Q: What does r2SCAN+rVV10 give for As1 Fr2 Na1 (No. 194)?
A: The unit cell volume (8 atoms) is 346.6 Å³.

Q: What does PBEsol give for Ta2Si3C4Ge (I-4m2)?
A: The unit cell volume is 270.4 Å³ and the number of formula units Z is 2.